First-principles data

- Fe3Co2Ni [P-3m1]: DFT-PBEsol unit cell volume (Z = 1) 65.73 Å³
- hexagonal NbSTe [P-6m2, no. 187]: rev-vdW-DF2 unit cell volume 134.9 Å³, number of formula units Z 2